Simulation summary

crystal  symmetry  case  functional  quadrupolar splitting for Au [mm/s]
cesium silver gold chloride Cs2AgAuCl6  Fm-3m  197Au Mössbauer spectrum  r²SCAN+rVV10  0.00